Computed values

[r²SCAN] FePd2Ga7 (space group #139): volume of the unit cell = 660.4 Å³, number of formula units Z = 4
[r²SCAN] Sr2NiCuN (space group P4/mmm): conventional cell volume = 101.7 Å³, number of formula units Z = 1
[MACE-MPA-0 (machine-learned potential)] Al3P2As (space group #156): volume of the conventional unit cell = 129.0 Å³, number of formula units Z = 1, volume per atom = 21.50 Å³
[r2SCAN+D4] rock-salt BaO (space group Fm-3m): volume of the unit cell (8 atoms) = 169.1 Å³
[HISS+SOC] La2Cu4P3 (space group I-4m2): cell volume V (18 atoms) = 326.8 Å³
[PET-OMat-S+D3(BJ) (machine-learned potential)] wurtzite InN (space group P63mc): unit cell volume (4 atoms) = 63.00 Å³
[r²SCAN] MoNiSi (space group Pnma): unit cell volume = 150.6 Å³, number of atoms in the cell = 12
[SevenNet-0 (machine-learned potential)] Al2InGaO6 (space group #187): volume of the conventional unit cell = 111.8 Å³, number of formula units Z = 1, volume per atom = 11.18 Å³
[r²SCAN] SrTcO3 (space group #62): unit cell volume = 247.4 Å³, number of atoms in the cell = 20, volume per atom = 12.37 Å³
[r²SCAN] KPt2Be2 (space group #139): volume of the conventional unit cell (10 atoms) = 182.1 Å³
[HSE06] YFe3 (space group R-3m): conventional cell volume (hexagonal axes, Z = 9) = 608.8 Å³
[r²SCAN] Mo3Zn (space group #223): unit cell volume = 119.7 Å³, number of formula units Z = 2, volume per atom = 14.96 Å³
[PBEsol] Cu2ZnO4 (space group #88): unit cell volume = 270.8 Å³, number of formula units Z = 4
[r²SCAN] Li3RhH6 (space group #14): unit-cell volume = 157.2 Å³, number of formula units Z = 2
[r²SCAN] HfMnSi2 (space group Pbam): unit cell volume = 689.8 Å³, number of atoms in the cell = 48
[r2SCAN+rVV10] C24H26N4Ni2O16 (space group P-1): unit cell volume (72 atoms) = 676.1 Å³, volume per atom = 9.390 Å³
[r2SCAN+D3(BJ)] SnSTe (space group #166): conventional cell volume (hexagonal axes, Z = 6) = 492.7 Å³
[GFN1-xTB (tight binding)] Pb4TeSe3 (space group #221): unit cell volume (8 atoms) = 217.5 Å³
[PBE] CsCl-type BeCo: unit cell volume (Z = 1) = 17.40 Å³
[BLYP] AgPdNi2Si4 (space group #6): volume of the unit cell = 122.7 Å³, number of atoms in the cell = 8, volume per atom = 15.34 Å³
[RPBE] Zn2GeO4 (space group R-3): conventional cell volume (hexagonal axes) = 1806 Å³, number of atoms in the cell = 126
[PBEsol] CuAu-I AlInAs2: unit cell volume = 101.6 Å³, number of formula units Z = 1
[OFR2] NbPt8 (space group #139): unit cell volume = 274.4 Å³, number of atoms in the cell = 18, volume per atom = 15.25 Å³
[r²SCAN] Co2Ge3Se3 (space group #148): volume of the conventional unit cell (hexagonal axes, 96 atoms) = 1711 Å³